DFT results

## Ti4Cu2N in Fd-3m
r2SCAN results
hull distance: 0.0 meV/atom
cohesion energy: 5.20 eV/atom
N(E_F): 0.55 per eV per atom
Sommerfeld parameter γ from the bare DOS at E_F: 9.03 mJ/(mol K²)
density: 5.96 g/cm3